r2SCAN+DMFT at 600 K with a fixed double counting, paramagnetic predicts that Ba2Ru3O10 (C2/m) (double counting: fixed, bands: r2scan, kelvin: 600) has a paramagnet's gap by DMFT of 0.0 eV, a paramagnet's largest lasting local moment along one axis by DMFT of 1.42 μB and a largest instantaneous local moment along one axis by DMFT of 2.07 μB.